Crystal & Symmetry & Theory & Result \\
\hline
B15BaK7O30Y2 & R32, No. 155 & r²SCAN & shortest B–O bond length 1.33 Å; shortest Y–O bond length 2.22 Å; shortest Ba–O bond length 2.69 Å; shortest K–O bond length 2.70 Å \\
GdNi2Sn2 & P4/nmm, No. 129 & r²SCAN & shortest Ni–Sn bond length 2.48 Å; shortest Gd–Ni bond length 3.24 Å \\
AuCaRh & Imma, No. 74 & r²SCAN & Rh–Rh nearest-neighbor distance 2.71 Å; shortest Rh–Au bond length 2.72 Å; shortest Ca–Rh bond length 3.12 Å \\
B6GaO18ScSr6 & R-3, No. 148 & r²SCAN & shortest B–O bond length 1.36 Å; shortest Ga–O bond length 1.98 Å; shortest Sc–O bond length 2.13 Å; shortest Sr–O bond length 2.53 Å \\
AlPt4Ti3 & Pmma, No. 51 & r²SCAN & shortest Ti–Pt bond length 2.72 Å; shortest Pt–Al bond length 2.73 Å \\
MgHfZn4 & P6/mmm & r²SCAN & Zn–Zn nearest-neighbor distance 2.48 Å; shortest Hf–Zn bond length 2.87 Å; shortest Mg–Zn bond length 2.99 Å \\
Hf3Li4PaS8 & R-3m, No. 166 & r²SCAN & shortest Li–S bond length 2.54 Å; shortest Hf–S bond length 2.59 Å; shortest Pa–S bond length 2.71 Å \\
AgFNiO4S & P-1, No. 2 & r2SCAN+U & shortest S–O bond length 1.48 Å; shortest Ni–F bond length 1.93 Å; shortest Ag–F bond length 2.30 Å \\
Br6KNdTl2 & R3, No. 146 & r2SCAN+rVV10 & shortest Nd–Br bond length 2.88 Å; shortest K–Br bond length 3.15 Å; shortest Tl–Br bond length 3.27 Å \\
BiNa2PmS4 & P2/m, No. 10 & r²SCAN & shortest Bi–S bond length 2.83 Å; shortest Pm–S bond length 2.83 Å; shortest Na–S bond length 2.93 Å \\
F2In & C2/c, No. 15 & r²SCAN & shortest In–F bond length 2.06 Å \\
Cu6In6La & Immm, No. 71 & r²SCAN & Cu–Cu nearest-neighbor distance 2.70 Å; shortest Cu–In bond length 2.73 Å; shortest La–In bond length 3.14 Å \\